First-principles data

When SrBON (P-1) is calculated with DD-RSH-CAM, the calculated band gap by DD-RSH-CAM is 5.96 eV.

We ran DD-RSH-CAM on Cs3Al2H3F6 (P63/m, hexagonal) and found that its calculated band gap by DD-RSH-CAM is 7.93 eV.